DFT results

[CHGNet 0.3.0 (machine-learned potential)] V2TiMoO8 [Immm]: unit cell volume (Z = 2) = 259.9 Å³
[r²SCAN] YLuO3 [P3m1]: unit cell volume = 65.82 Å³, number of formula units Z = 1, volume per atom = 13.16 Å³
[PET-OMat-S (machine-learned potential)] Mo6C5 [C2/m]: unit cell volume = 250.3 Å³, number of atoms in the cell = 22
[r²SCAN] V3W13SnAs [Amm2]: unit cell volume (72 atoms) = 1166 Å³, volume per atom = 16.20 Å³
[PBEsol] cubic Li3Bi: unit cell volume = 293.4 Å³, number of formula units Z = 4
[PBE] TaCo15Al4 [P4/mmm]: unit cell volume = 230.8 Å³, number of formula units Z = 1
[r2SCAN+rVV10] CsRb5Br6 [C2/m]: unit cell volume (24 atoms) = 990.7 Å³
[vdW-DF-cx] ZnPdO3 [R3c]: unit cell volume (hexagonal axes) = 313.2 Å³, number of formula units Z = 6
[r2SCAN+SOC] ThCoGa4 [Cmcm]: unit cell volume = 423.1 Å³, number of formula units Z = 4, volume per atom = 17.63 Å³
[PET-OMat-S+D3(BJ) (machine-learned potential)] LaYCl6 [P-6]: unit cell volume = 197.1 Å³, number of atoms in the cell = 8
[r²SCAN] Sc3AlB4 [P-6m2]: unit cell volume = 101.8 Å³, number of formula units Z = 1
[r2SCAN+D4] Hg2IF3 [Cm]: unit cell volume (Z = 2) = 241.9 Å³
[SevenNet-0 (machine-learned potential)] K2PbO3 [Cmcm]: unit cell volume = 474.1 Å³, number of formula units Z = 4, volume per atom = 19.75 Å³
[LAK] Zn2SeTe [P3m1]: unit cell volume = 107.5 Å³, number of formula units Z = 1
[r2SCAN+D3(BJ)] Sr2AlBiO6 [I4/m]: unit cell volume (20 atoms) = 247.8 Å³
[r2SCAN+rVV10] TlSe-type TlInSe2: unit cell volume (Z = 4) = 447.0 Å³, volume per atom = 27.94 Å³